Computed values

Sr3YB3O9 (R-3, rhombohedral) | DFT-r2SCAN | pressure coefficient of the highest-frequency mode: 7.0 cm-1/GPa | γi of the highest-frequency mode: 0.32 | bulk modulus: 61 GPa
Gd2Ba3O7 (I4/mmm, tetragonal) | DFT-r2SCAN | pressure coefficient of the highest-frequency mode: 10.4 cm-1/GPa | γi of the highest-frequency mode: 1.96 | γ_min for phonon modes with ω ≥ 50 cm-1: 0.11 | bulk modulus: 95 GPa
In2RhBa (Cmcm, orthorhombic) | DFT-r2SCAN | pressure coefficient of the highest-frequency mode: 2.2 cm-1/GPa | γi of the highest-frequency mode: 0.60 | γ_min for phonon modes with ω ≥ 50 cm-1: 0.4 | bulk modulus: 40 GPa